DFT results

[r2SCAN shifted to the HSE06 gap] MgCdO2 (Cm): calculated blueshift of the absorption onset from the bandgap = 0.04 eV, photon energy at which the direct absorption coefficient reaches 10 μm⁻¹ = 3.26 eV, α at 589 nm (direct transitions only) = 0.00 per μm, theoretical maximum power conversion efficiency of a 0.5 μm thick solar cell from direct absorption = 12.6 %
[r2SCAN shifted to the HSE06 gap] monoclinic PuAgBa₂O₆ (C2/m): calculated blueshift of the absorption onset from the bandgap = 0.06 eV, photon energy at which the direct absorption coefficient reaches 10 μm⁻¹ = 2.47 eV, α at 589 nm (direct transitions only) = 0.00 per μm, theoretical maximum power conversion efficiency of a 0.5 μm thick solar cell from direct absorption = 15.2 %
[r2SCAN+U shifted to the HSE06 gap] monoclinic V₂FeCaBa₂F₁₄ (C2/c): calculated blueshift of the absorption onset from the bandgap = 0.00 eV, photon energy at which the direct absorption coefficient reaches 10 μm⁻¹ = 6.78 eV, α at 589 nm (direct transitions only) = 0.00 per μm, theoretical maximum power conversion efficiency of a 0.5 μm thick solar cell from direct absorption = 2.3 %
[r2SCAN shifted to the HSE06 gap with spin–orbit coupling] Tl2BeGeTe4 (I-42m): calculated blueshift of the absorption onset from the bandgap = 0.38 eV, photon energy at which the direct absorption coefficient reaches 10 μm⁻¹ = 1.52 eV, α at 589 nm (direct transitions only) = 26 per μm, theoretical maximum power conversion efficiency of a 0.5 μm thick solar cell from direct absorption = 15.9 %
[r2SCAN+rVV10 shifted to the HSE06 gap] monoclinic Ga₃Cu₃Te₄Se₂ (Cc): calculated blueshift of the absorption onset from the bandgap = 0.08 eV, photon energy at which the direct absorption coefficient reaches 10 μm⁻¹ = 2.17 eV, α at 589 nm (direct transitions only) = 8.4 per μm, theoretical maximum power conversion efficiency of a 0.5 μm thick solar cell from direct absorption = 30.1 %
[r2SCAN+U shifted to the HSE06 gap] triclinic Fe₃Mn₃Li₄Sb₂O₁₆ (P1): calculated blueshift of the absorption onset from the bandgap = 0.08 eV, photon energy at which the direct absorption coefficient reaches 10 μm⁻¹ = 4.25 eV, α at 589 nm (direct transitions only) = 0.00 per μm, theoretical maximum power conversion efficiency of a 0.5 μm thick solar cell from direct absorption = 12.3 %
[r2SCAN+rVV10 shifted to the HSE06 gap] Ba5Ge2Br2 (Cmce): calculated blueshift of the absorption onset from the bandgap = 0.07 eV, photon energy at which the direct absorption coefficient reaches 10 μm⁻¹ = 1.12 eV, α at 589 nm (direct transitions only) = 37 per μm, theoretical maximum power conversion efficiency of a 0.5 μm thick solar cell from direct absorption = 12.4 %
[r2SCAN+rVV10 shifted to the HSE06 gap] orthorhombic AuLaBaSeS₂ (Cmcm): calculated blueshift of the absorption onset from the bandgap = 0.17 eV, photon energy at which the direct absorption coefficient reaches 10 μm⁻¹ = 3.19 eV, α at 589 nm (direct transitions only) = 0.00 per μm, theoretical maximum power conversion efficiency of a 0.5 μm thick solar cell from direct absorption = 9.8 %
[r2SCAN shifted to the HSE06 gap with spin–orbit coupling] monoclinic InBiCl₄ (C2/c): calculated blueshift of the absorption onset from the bandgap = 0.18 eV, photon energy at which the direct absorption coefficient reaches 10 μm⁻¹ = 3.03 eV, α at 589 nm (direct transitions only) = 0.00 per μm, theoretical maximum power conversion efficiency of a 0.5 μm thick solar cell from direct absorption = 11.3 %
[r2SCAN+rVV10 shifted to the HSE06 gap] orthorhombic NaKAs₃ (Fmmm): calculated blueshift of the absorption onset from the bandgap = 0.46 eV, photon energy at which the direct absorption coefficient reaches 10 μm⁻¹ = 1.04 eV, α at 589 nm (direct transitions only) = 15 per μm, theoretical maximum power conversion efficiency of a 0.5 μm thick solar cell from direct absorption = 4.7 %
[r2SCAN+rVV10 shifted to the HSE06 gap] rhombohedral NpAg₂I₆ (R3): calculated blueshift of the absorption onset from the bandgap = 0.06 eV, photon energy at which the direct absorption coefficient reaches 10 μm⁻¹ = 1.72 eV, α at 589 nm (direct transitions only) = 6.4 per μm, theoretical maximum power conversion efficiency of a 0.5 μm thick solar cell from direct absorption = 28.7 %
[r2SCAN+U shifted to the HSE06 gap] rhombohedral HfNiTl₂O₆ (R3): calculated blueshift of the absorption onset from the bandgap = 0.39 eV, photon energy at which the direct absorption coefficient reaches 10 μm⁻¹ = 3.09 eV, α at 589 nm (direct transitions only) = 0.57 per μm, theoretical maximum power conversion efficiency of a 0.5 μm thick solar cell from direct absorption = 15.2 %